DFT results

At the mBEEF level, BaMg2Au3 in No. 123 shows a DOS within ~0.4 eV of EF of 0.421 states/eV per atom.
At the GGA-PBEsol level, MnNi2 in No. 12 (remark: not the ground state) shows a total magnetic moment per atom of 1.37 μB/atom.